Simulation summary

We ran r²SCAN+rVV10 on Mg2PoTe (space group #156) and found that its cell volume (4 atoms) is 139.5 Å³ and its volume per atom is 34.87 Å³.
We ran rev-vdW-DF2 on V2Sn2STe7 (space group #156) and found that its unit cell volume is 318.8 Å³ and its number of formula units Z is 1.